DFT results

## Sc2Mg7Sn in P4/mmm
BEEF-vdW results
volume of the conventional unit cell: 462.6 Å³
number of formula units Z: 2
volume per atom: 23.13 Å³

## Ba3LaCu3O8 in I4mm
DFT-r2SCAN results
volume of the conventional unit cell (Z = 2): 462.0 Å³

## AuCuSe8Zr4 in F-43m, #216
DFT-PBEsol results
volume of the conventional unit cell (Z = 4): 1305 Å³

## O4SiSn2 in P-4m2, #115
r2SCAN+rVV10 results
unit cell volume (56 atoms): 1007 Å³
volume per atom: 17.98 Å³